* YAgAl in Pnma: r²SCAN unit cell volume 257.2 Å³, number of formula units Z 4
* LaYCo₂CSi₂ in Cm: GGA-PBEsol unit-cell volume 221.4 Å³, number of formula units Z 2
* B2 caesium chloride: GGA-PBEsol unit-cell volume 67.48 Å³, number of formula units Z 1
* SrVF₆ in R3̄m: ωB97X cell volume (hexagonal axes, 24 atoms) 307.5 Å³
* zinc tin nitride in P4̄m2: r2SCAN+rVV10 unit cell volume (4 atoms) 53.44 Å³
* LaPt₂Si₂ in P4/nmm: r²SCAN cell volume V (Z = 2) 182.9 Å³
* Hf₂ZrS₆ in C2/m: PET-OMat-S+D3(BJ) (machine-learned potential) cell volume V (18 atoms) 388.9 Å³, volume per atom 21.61 Å³
* CoFeV₅N₇ in P3m1: r²SCAN unit cell volume 117.9 Å³, number of formula units Z 1
* ScNi2Al in Fm-3m: r2SCAN+rVV10 volume of the conventional unit cell (16 atoms) 215.0 Å³
* Ti₆GeTe₂ in P6̄2m: GGA-PBEsol unit cell volume 156.8 Å³, number of atoms in the cell 9
* ruthenium ditelluride in Pa3̄: PET-MAD-S 1.6 (machine-learned potential) volume of the conventional unit cell 267.3 Å³, number of formula units Z 4
* La₂Co₅Zn₁₂ in R3̄m: r²SCAN conventional cell volume (hexagonal axes) 872.1 Å³, number of formula units Z 3
* MnSO3 in P21/c: r2SCAN+U conventional cell volume (40 atoms) 541.6 Å³
* Tl₂BaO₄ in I4/m: r2SCANh volume of the unit cell (56 atoms) 1185 Å³
* cadmium germanium diarsenide in Fdd2: SevenNet-l3i5 (machine-learned potential) unit cell volume 844.2 Å³, number of formula units Z 8, volume per atom 26.38 Å³
* niggliite (PtSn): MS2 cell volume 81.12 Å³, number of formula units Z 2
* Pt₄Al₃Sn₅ in P4̄3m: r2SCAN-L conventional cell volume (Z = 1) 247.8 Å³
* ordered InP₀.₂₅As₀.₇₅ in Amm2: PET-MAD-S 1.6 (machine-learned potential) cell volume (16 atoms) 443.6 Å³
* Ca₂MgCu₄ in I4/mcm: r²SCAN volume of the unit cell (Z = 4) 573.2 Å³
* ZnCdCo₄O₈ in F4̄3m: CHGNet 0.3.0 (machine-learned potential) unit cell volume 584.7 Å³, number of atoms in the cell 56
* (C₆H₈N₄)I₂ in C2/m: r2SCAN+rVV10 volume of the unit cell (Z = 2) 494.8 Å³
* Pd₂AuBi in Fm3̄m: r2SCAN+rVV10 volume of the unit cell 286.7 Å³, number of formula units Z 4
* SrMgSi2N4 in P-62c: r²SCAN unit cell volume 217.4 Å³, number of formula units Z 2, volume per atom 13.59 Å³
* AuAgSc₂ in Fm3̄m: GGA-PBE volume of the conventional unit cell 319.3 Å³, number of formula units Z 4
* dibarium titanate in I4/mmm: r²SCAN cell volume V (Z = 2) 214.2 Å³, volume per atom 15.30 Å³
* sodium lithium carbonate in C2/m: GGA-PBE unit cell volume 275.0 Å³, number of atoms in the cell 24, volume per atom 11.46 Å³
* PdPt₂NiGe₂ in P3m1: r²SCAN unit cell volume 90.45 Å³, number of formula units Z 1
* tetragonal bismuth(III) oxyiodide: PET-OMat-S+D3(BJ) (machine-learned potential) volume of the unit cell 144.8 Å³, number of formula units Z 2, volume per atom 24.13 Å³
* Ru₂CuAl₉ in P3̄m1: r²SCAN conventional cell volume 171.1 Å³, number of atoms in the cell 12
* magnesite (magnesium carbonate): MACE-MPA-0 (machine-learned potential) unit-cell volume (hexagonal axes) 289.9 Å³, number of formula units Z 6
* Cs₂YAgF₆ in Fm3̄m: GGA-PBE conventional cell volume 827.7 Å³, number of atoms in the cell 40
* K₂Ag₄S₃ in C2/m: r²SCAN unit cell volume 823.7 Å³, number of formula units Z 4